SrCuC in I4/mmm; r2SCAN meta-GGA; net moment: 0.00 μB/formula unit
Zn2Si5O12 in P1; r2SCAN meta-GGA; net moment: 0.00 μB/formula unit
CrFe5Cu2 in I4/mmm; rVV10 (remark: doubtful; another spin order may be lower); net moment: 6.49 μB/formula unit
K3Mo10O30 in C2/m; AM05; net moment: 0.00 μB/formula unit
FePd3O6 in Cmmm; r2SCAN+U; net moment: 0.00 μB/formula unit
TiTaO3F3 in Pnma; r2SCAN+rVV10; net moment: 0.00 μB/formula unit
NiZn3 in I4/mmm; r2SCAN meta-GGA; net moment: 0.00 μB/formula unit
SrNiO2 in Cmcm; r2SCAN+U+rVV10; net moment: 0.00 μB/formula unit
LiTiTa3N5 in Cmcm; r2SCAN meta-GGA; net moment: 0.00 μB/formula unit
CoNiRu6 in Cmmm; HSE06 hybrid DFT (remark: another spin order may be lower); net moment: 9.70 μB/formula unit
Ti2CrCN2 in P-3m1; r2SCAN+rVV10 (remark: another spin order may be lower); net moment: 2.47 μB/formula unit
Hf6Co5Ni in Immm; r2SCAN meta-GGA; net moment: 4.0 μB/formula unit
Ba2YGaPo5 in Cmc21; r2SCAN meta-GGA; net moment: 0.00 μB/formula unit
RbIr2B2 in I4/mmm; r2SCAN meta-GGA; net moment: 0.00 μB/formula unit
Rb2VSe5 in C2; r2SCAN+rVV10 (remark: not the ground state); net moment: 1.00 μB/formula unit
Sr2As2O3Se2 in C2/c; r2SCAN meta-GGA; net moment: 0.00 μB/formula unit
CsPb12 in I4/mmm; r2SCAN meta-GGA; net moment: 0.00 μB/formula unit
Ti2RuFe2IrGa2 in P-4m2; DFT-LDA; net moment: 0.19 μB/formula unit
Na5Mn5P4N in Pmmn; r2SCAN meta-GGA; net moment: 0.00 μB/formula unit
Ca2LaNbO6 in R3; r2SCAN meta-GGA; net moment: 0.00 μB/formula unit
Mn3N4 in P-3m1; r2SCAN+rVV10 (remark: the magnetic order is undecided); net moment: 3.07 μB/formula unit
Sb2SeBr4 in P1; r2SCAN+rVV10; net moment: 0.00 μB/formula unit
ZrVSnS6 in P3m1; r2SCAN0 (remark: another spin order may be lower); net moment: 1.00 μB/formula unit
YSc7O7 in F-43m; r2SCAN meta-GGA; net moment: 0.00 μB/formula unit
CoNi in P2/m; DFT (PBEsol) (remark: another spin order may be lower); net moment: 2.23 μB/formula unit
Co3Pt2Ni3 in P-4m2; DFT-LDA (remark: another spin order may be lower); net moment: 7.45 μB/formula unit
nickel bismuthide (NiBi) in Cmcm; DFT (PBEsol); net moment: 0.00 μB/formula unit
Sr3EuMg4Bi8 in Amm2; HSE06 hybrid DFT (remark: another spin order may be lower); net moment: 7.00 μB/formula unit
ZrMo3Fe3Si6 in Cmm2; r2SCAN meta-GGA (remark: not the ground state); net moment: 7.40 μB/formula unit
Rb4MgCdO4 in I222; r2SCAN meta-GGA; net moment: 0.00 μB/formula unit
Rb2MnCl5 in P4/mmm; r2SCANh; net moment: 0.00 μB/formula unit
GdCo3Si2 in P6/mmm; r2SCAN meta-GGA; net moment: 6.97 μB/formula unit